Simulation summary

Ta5Nb2 (space group I4/mmm) by PBEsol+DMFT → electronic specific heat coefficient 24.157 mJ/(mol K²)
CoPtCu (space group P4/nmm) by r²SCAN → formation energy relative to the convex hull 60 meV atom⁻¹, cohesive energy per atom 4.86 eV per atom, electronic DOS g(EF) 0.54 per eV per atom, bare electronic specific heat coefficient γ 3.78 mJ/(mol K²), D_calc 13.89 g/cm3, spin-orbit-corrected formation energy per atom -0.079 eV per atom
a-Sb17Te47Se36 (at.%) by r2SCAN+rVV10 (remark: a learned potential made the glass) → S_vib at T = 300 K 5.88 k_B per atom, ZPE 18.8 meV atom⁻¹
Ti4MnFe (space group P4/mmm) by r²SCAN → formation energy relative to the convex hull 40 meV atom⁻¹, cohesive energy per atom 4.52 eV per atom, electronic DOS g(EF) 0.44 per eV per atom, bare electronic specific heat coefficient γ 6.24 mJ/(mol K²), D_calc 5.66 g/cm3
RhPt2Ge4 (space group C2/m) by PBEsol+DMFT → electronic specific heat coefficient 3.738 mJ/(mol K²)
Ba2Rh3PtSn4 (space group P-4m2) by r²SCAN → formation energy relative to the convex hull 48 meV atom⁻¹, cohesive energy per atom 4.58 eV per atom, electronic DOS g(EF) 0.70 per eV per atom, bare electronic specific heat coefficient γ 16.5 mJ/(mol K²), D_calc 8.80 g/cm3, spin-orbit-corrected formation energy per atom -0.662 eV per atom
RuPt2 (space group Immm) by PBEsol+DMFT → electronic specific heat coefficient 13.668 mJ/(mol K²)
CuNbO4 (space group I4/mcm) by PET-MAD, harmonic, on a structure that the potential relaxed and DFT didn't → MLIP ratio of the top to the bottom of the first phonon gap (1 if gapless) 1, ZPE (MLIP) 73.3 meV atom⁻¹, vibrational contribution to the entropy at T = 298 K (ML potential) 96.6 J/(mol K)
NiFeO3 (space group R3) by r2SCAN+U → lattice vibrational entropy at 50 K 2.5 J/(mol K), lattice vibrational entropy at 100 K 14.0 J/(mol K), lattice vibrational entropy at 200 K 49.5 J/(mol K), lattice vibrational entropy at 298 K 83.5 J/(mol K), lattice vibrational entropy at 600 K 158.5 J/(mol K), lattice vibrational entropy at 1000 K 219.5 J/(mol K)
Sc3PdC4 (space group Immm) by r²SCAN → formation energy relative to the convex hull 75 meV atom⁻¹, cohesive energy per atom 6.33 eV per atom, electronic DOS g(EF) 0.25 per eV per atom, bare electronic specific heat coefficient γ 4.80 mJ/(mol K²), D_calc 5.11 g/cm3
D022 TiAl3 by PET-OMAD-S (machine-learned potential) → softest optical mode frequency at q = 0 (negative if unstable) 200.6 cm-1, mean linear thermal expansivity at 300 K 13.37 ppm/°C, linear thermal expansion coefficient perpendicular to the c axis at 300 K 12.30 ppm/°C, linear expansion coefficient α∥c at 300 K 15.51 ppm/°C, thermodynamic Grüneisen parameter γth at 300 K 1.714, Cp (300 K) 90.00 J/(mol K) [observed: linear thermal expansion coefficient 14 10⁻⁶/K, linear thermal expansion coefficient 10.65 10⁻⁶/K (293 to 1143 K), heat capacity 98.38 J/(mol K) (298 K)]
Cs3KMg2F9 (space group P-3m1) by r²SCAN → formation energy relative to the convex hull 51 meV atom⁻¹, cohesive energy per atom 4.06 eV per atom, electronic DOS g(EF) 0.79 per eV per atom, bare electronic specific heat coefficient γ 28.1 mJ/(mol K²), D_calc 4.29 g/cm3
PdAu (space group Pmma) by PET-OMAD-S (machine-learned potential) → softest optical mode frequency at q = 0 (negative if unstable) 66.18 cm-1, mean linear thermal expansivity at 300 K 10.78 ppm/°C, thermodynamic Grüneisen parameter γth at 300 K 2.303, Cp (300 K) 49.34 J/(mol K), absolute entropy at 298.15 K 78.94 J/(mol K)
CaLaRhNi (space group Amm2) by PBEsol+DMFT → electronic specific heat coefficient 3.096 mJ/(mol K²)
GdNi3Al9 (space group R32) by r2SCAN, quasi-harmonic to first order, at constant pressure, with the electrons' part, if any → heat capacity at constant pressure at 300 K (r2SCAN) 291 J/(mol K)
Pt4InP (space group P4/mmm) by r²SCAN → formation energy relative to the convex hull 92 meV atom⁻¹, cohesive energy per atom 5.20 eV per atom, electronic DOS g(EF) 0.28 per eV per atom, bare electronic specific heat coefficient γ 4.02 mJ/(mol K²), D_calc 14.71 g/cm3, spin-orbit-corrected formation energy per atom -0.411 eV per atom